First-principles data

Cu15Al4Si (P4/mmm, tetragonal) | r2SCAN | DOS(E_F): 0.26 per eV per atom
ZrSnTe (P4/nmm, tetragonal), conduction-band electrons | HSE06 + spin-orbit coupling | Seebeck coefficient S at T = 300 K and doping concentration 1e+21 cm⁻³: -36 μV K⁻¹
Ga4PAs2Sb (R3m, rhombohedral) | GFN1-xTB (tight binding) | min. optical phonon freq. at Γ (imag. as negative): 27.33 1/cm
ErCu4Ag (F-43m) | r2SCAN (remark: without LO-TO splitting) | highest phonon wavenumber at q = 0 (without LO–TO splitting): 288 1/cm
CaLaPt2P2 (P-3m1, trigonal) | r2SCAN (remark: metallic, and in good metals electrons carry most of the heat) | B/G ratio: 2.27 | longitudinal wave speed c_L: 4.49 km s⁻¹ | shear-wave speed c_s: 2.36 km s⁻¹ | mean sound speed: 2.64 km s⁻¹ | Debye temperature: 287 K | κ_L,min: 0.68 W m⁻¹ K⁻¹
Mo3Re2S7Te3 (Cm, monoclinic) | rVV10 | calculated band gap: 0.00 eV
ScSbTe3 (Pnma, orthorhombic), Te interstitial | HSE06 (remark: further charges may be stable) | (2−/0) defect level above the top of the valence band: 0.90 eV | (2−/0) defect level below the bottom of the conduction band: 0.25 eV
WC-type ZrTe | r2SCAN's bands fitted to HSE06's (with spin-orbit coupling) | signed HSE06+SOC energy gap of the underlying bands (negative = overlap): -0.15 eV
MgMnGa4Se8 (C2) | r2SCAN+rVV10 | mean vibrational wavenumber of the Mg sublattice: 251 1/cm | mean vibrational wavenumber of the Mn sublattice: 163 1/cm | mean vibrational wavenumber of the Ga sublattice: 177 1/cm | mean vibrational wavenumber of the Se sublattice: 149 1/cm
Na3Fe(BO3)2 (P2_1/c, monoclinic) | r2SCAN+U | modulus of rigidity (G): 42 GPa | Young's modulus E: 104 GPa
W3MnB3 (Cmcm, orthorhombic) | r2SCAN | magnetic moment: 0.27 μB/atom
Sc2IrO6 (P4_2/mnm, tetragonal) | r2SCAN | energy above the convex hull: 47 meV per atom | atomization energy per atom: 6.00 eV per atom | volumetric mass density: 5.98 g/cm3 | formation energy with SOC: -2.425 eV per atom
TbFe2B2 (I4/mmm) | r2SCAN+DMFT at 600 K with a fixed double counting, paramagnetic, from the conductivity under 0.5 eV | ħω_p (DMFT, σ(ω) integrated from 0 to 0.5 eV): 4.23 eV
HfSnS4 (P3m1), -1.5% biaxial strain in the (0001) plane | rev-vdW-DF2 | calculated band gap: 1.03 eV
NaTlPuCl6 (P-31c) | r2SCAN+rVV10 | VB effective density of states at 300 K: 7.7e+19 cm⁻³ | separation of the two highest valence bands in the VBM spin channel: 0.00 eV | absolute VBM↑–VBM↓ separation: 0.02 eV
Y2HfP3 (I4/mmm, tetragonal) | SevenNet-l3i5 (machine-learned potential) | K_0: 100 GPa
Co3GeSi5 (P-3m1, trigonal) | r2SCAN | volume per atom: 12.8 Å3/atom
Mg2Rh2Si (P4/mbm) | r2SCAN | Rh 4d projected DOS at the Fermi level (states/eV per Rh atom): 0.48 | Si 3p projected DOS at the Fermi level (states/eV per Si atom): 0.42
NdPaC2 (R-3m), (10-17) surface | r2SCAN | surface energy σ: 1.26 J/m^2
alpha-AgGaO2, T = 600 K | r2SCAN | median mean free path of heat-carrying phonons: 16 nm | median heat-carrier speed: 3.6 km s⁻¹ | median lifetime of the phonons responsible for heat conduction: 4.2 ps
In5I5Br (C2/m, monoclinic) | r2SCAN+rVV10 | calculated band gap: 0.00 eV
V2OF5 (P1, triclinic) | r2SCAN+U | K_0: 29 GPa
SrSnWO6 (P-31c, trigonal) | r2SCAN | calculated band gap: 3.09 eV
Sc6Ga2Al (P-62m, hexagonal) | r2SCAN | Ga local moment: -0.06 μB | Al local moment: -0.05 μB
CaMgTl2BrCl5 (P1, triclinic) | PBEsol (remark: doubtful) | harmonic mean of the directional hole effective masses: 1.100 m_e
HfTiAg (P4/nmm) | r2SCAN | DOS(E_F): 0.52 per eV per atom
Ti9C2N4 (P-3c1, trigonal) | r2SCAN | unscreened free-carrier plasma energy ħω_p: 2.66 eV | lowest plasmon frequency: 14.09 eV | solar absorptance α_s (opaque): 48 % | T_vis of a 10 nm film: 28 % | spectral width of the indefinite-permittivity range: 0.00 eV | average interband dielectric loss factor ε″ over the 800–2500 nm band: 30
AgNbO4 (C2, monoclinic) | r2SCAN | volume per atom: 14.3 Å3/atom
AgHg2InSe2S2 (Fmm2, orthorhombic) | PET-MAD-S 1.6 (machine-learned potential) | maximum phonon frequency at Γ (simulation cell): 287.3 1/cm | formation energy referenced to the I-42m phases of AgHg2InS4 and AgHg2InSe4: 3.178 meV per atom
Cu2BeGeSe4 (I-42m, tetragonal) | HSE06 | calculated smallest direct gap: 0.78 eV | calculated band-gap energy (incl. SOC): 0.63 eV
Sr3ZnAl (Cmcm, orthorhombic) | r2SCAN+rVV10 | K_0: 23 GPa
K2MgRh2O6 (R-3, rhombohedral) | HSE06 | calculated band gap: 1.21 eV